Simulation summary

Crystal, Space group, Method, Percent change in lattice parameter a per 1% change in volume, Percent change in lattice parameter b per 1% change in volume, Percent expansion of the c axis for 1% volume expansion
P2Te2O9, No. 9, r2SCAN meta-GGA, 0.19, 0.26, 0.50
KCu(CO3)F, No. 26, r2SCAN meta-GGA, 0.21, 0.56, 0.23